DFT results

monoclinic MnPtS4 in C2/m, at T = 600 K; r²SCAN+rVV10; a-axis phonon thermal conductivity κph 4.8 W/m·K; b-direction phonon thermal conductivity kph 32 W/m·K; lattice thermal conductivity κl in the c direction 18 W/m·K
trigonal ordered NbZr0.5Ti0.5N2 in P3m1; PET-OMAD-S (machine-learned potential); minimum optical phonon frequency ω_min at the Γ point (imaginary modes negative) 111.3 cm^-1